Simulation summary

Li5Mn3P4 (P-42m), double counting: fixed, kelvin: 600 | PBEsol+DMFT at 600 K with a fixed double counting, paramagnetic | DMFT gap in the paramagnetic phase: 0.0 eV | maximum persistent local moment μ_loc (one Cartesian component, paramagnetic DMFT): 3.6 μ_B | maximum root-mean-square z component of the instantaneous local moment in DMFT: 3.77 μ_B